Computed values

| formula | symmetry | system | method | remark | result |
|---|---|---|---|---|---|
| Cr2Pd8Si | Immm | - | DFT (r2SCAN) | - | formation energy from the elements -0.3 eV per atom |
| Bi(0001) (R-3m) on a Ta₂C(0001) (P-3m1) substrate | - | - | r²SCAN+rVV10 | - | work of separation (WoS) 2.51 J/m2; smallest cross-interface atomic separation 2.80 Å; contact potential difference -0.74 eV |
| CaSnO₃(0001) (R-3)/CaHI(001) (P4/nmm) heterostructure | - | - | r²SCAN+rVV10 with HSE06 band edges | - | VBO (film − the substrate) 0.680 eV; CBO (film − the substrate) 1.57 eV |
| Fe₄Pt₃Mn | C2/m | - | HISS | - | total magnetic moment per atom 2.3 μB per atom |
| CdSnZn₂O₄ | Pmm2 | - | DFT (r2SCAN) | - | formation energy from the elements -1.2 eV per atom |
| PbZrO3 | Imma | neutral O vacancy (site 1 of 2), 30-atom cell | r²SCAN+rVV10 | doubtful: the cells may differ in a second way, such as a distortion that only some of them made, so their differences needn't come from the stated change | calculated largest gap near E_F 1.522 eV; calculated energy gap between occupied and unoccupied states 1.030 eV |
| CrMoF₆ | R-3 | - | r²SCAN+U shifted to the HSE06 gap | - | direct absorption onset at α = 1 μm⁻¹ 4.21 eV; calculated onset energy in excess of the band gap E_g 1.02 eV; direct absorption onset at α = 10 μm⁻¹ 4.60 eV; absorption coefficient at 589 nm from direct transitions 0.00 per μm; ideal solar cell efficiency for a 0.5 μm thick absorber with direct absorption only 0.0 % |
| Ba5TaN4F2 | Amm2 | - | DFT (r2SCAN) | - | interstitial electron count per f.u. 0.26 |